Calculated properties

- Cs2LiAlAs2 [Ibam, #72]: r2SCAN+rVV10 electron effective mass 0.69 electron masses
- Cd2Mg3S3Se2 [R3m, #160]: LDA electron effective mass 0.16 electron masses